First-principles data

| Crystal | Symmetry | Theory | Result |
|---|---|---|---|
| Cs2GeSnBr2Cl4 | I4/mmm | PET-MAD-S 1.6 (machine-learned potential) | conventional cell volume 669.1 Å³; number of atoms in the cell 20 |
| hexagonal intermetallic TiCuBi | P63/mmc | DFT (PBEsol) | conventional cell volume (Z = 2) 106.9 Å³ |
| tetragonal Zr2NiSi4SbTe | P4mm | DFT (r2SCAN) | conventional cell volume (18 atoms) 338.2 Å³ |
| tetragonal SrCa2SiO5 | I4/mcm | DFT (PBEsol) | conventional cell volume 450.4 Å³; number of atoms in the cell 36 |
| cubic intermetallic Sc2IrCo | Fm-3m | DFT (PBEsol) | conventional cell volume (Z = 4) 248.0 Å³; volume per atom 15.50 Å³ |
| NbV3O8 | P2/m | DFT (PBEsol) | conventional cell volume 123.2 Å³; number of atoms in the cell 12 |
| Cs3SeO4H | P-43m | MACE-MPA-0 (machine-learned potential) | conventional cell volume (Z = 1) 233.7 Å³ |
| NaClO3 | P213 | rev-vdW-DF2 | conventional cell volume (Z = 4) 283.6 Å³ |
| rhombohedral nickel platinum chloride NiPtCl6 | R-3 | DFT (PBE) | conventional cell volume (hexagonal axes, 24 atoms) 510.5 Å³ |
| cubic Cd4As2Br3 | Pa-3 | HSEsol | conventional cell volume (Z = 8) 2009 Å³ |
| tetragonal KLi2BN2 | I4/mmm | DFT (r2SCAN) | conventional cell volume (Z = 2) 141.5 Å³ |
| 2H-tungsten diselenide | - | hybrid DFT (HSE06) | conventional cell volume (6 atoms) 141.4 Å³ |